| Crystal | System | Functional | Adsorption energy of F by a learned potential, on a structure that it relaxed and DFT didn't [eV] |
|---|---|---|---|
| awaruite (FeNi3) | (111)-oriented surface, slab: large | learned potential, on a structure that it relaxed and DFT didn't | -0.473 |